DFT results

When Hf1 O4 Sn1 [No. 13] (temperature: 300) is calculated with DFT-r2SCAN, the lattice thermal conductivity along c at 300 K by the Boltzmann equation in r2SCAN is 18.29 W/(m K).

We ran DFT-r2SCAN on BaNiO3 [Pnma] (temperature: 300) and found that its lattice thermal conductivity along c at 300 K by the Boltzmann equation in r2SCAN is 3.38 W/(m K).

We ran DFT-r2SCAN on As2 Be2 O7 [No. 31] (temperature: 300) and found that its lattice thermal conductivity along c at 300 K by the Boltzmann equation in r2SCAN is 12.88 W/(m K).

We ran r²SCAN+rVV10 on Cs2 Ni1 Se16 [No. 117] (temperature: 300) and found that its lattice thermal conductivity along c at 300 K by the Boltzmann equation in r2SCAN is 0.21 W/(m K).

When K1 Lu1 Mg6 S6 Se2 [No. 166] (temperature: 300) is calculated with DFT-r2SCAN, the lattice thermal conductivity along c at 300 K by the Boltzmann equation in r2SCAN is 2.23 W/(m K).

When Ga1 P1 S1 Zn1 [No. 160] (temperature: 300, grain: 20) is calculated with DFT-r2SCAN, the lattice thermal conductivity along c at 300 K by the Boltzmann equation in r2SCAN is 32.49 W/(m K).

We ran DFT-r2SCAN on Be3 Mg1 Te4 [No. 121] (temperature: 300) and found that its lattice thermal conductivity along c at 300 K by the Boltzmann equation in r2SCAN is 17.97 W/(m K).

We ran DFT-r2SCAN on Au1 Lu1 O2 [No. 166] (temperature: 300) and found that its lattice thermal conductivity along c at 300 K by the Boltzmann equation in r2SCAN is 5.54 W/(m K).

When Al1 Be2 F7 [No. 5] (temperature: 300, grain: 20) is calculated with DFT-r2SCAN, the lattice thermal conductivity along c at 300 K by the Boltzmann equation in r2SCAN is 10.60 W/(m K).

We ran r²SCAN+rVV10 on As2 Be3 Po2 Si1 [No. 115] (temperature: 300) and found that its lattice thermal conductivity along c at 300 K by the Boltzmann equation in r2SCAN is 20.94 W/(m K).

When GeSiB5 [C2] (temperature: 300) is calculated with r²SCAN+rVV10, the lattice thermal conductivity along c at 300 K by the Boltzmann equation in r2SCAN is 62.64 W/(m K).

When ordered CuMgHg$_{1.5}$Cd$_{0.5}$GaTe$_{5}$ [No. 5] (temperature: 300) is calculated with DFT-r2SCAN, the lattice thermal conductivity along c at 300 K by the Boltzmann equation in r2SCAN is 0.99 W/(m K).